Calculations on a hydrogen interstitial defect (H_i) in beta-Ga2O3 with HSE06 hybrid DFT (remark: shallow levels aren't counted) yield an only thermodynamically stable charge state of 1 e.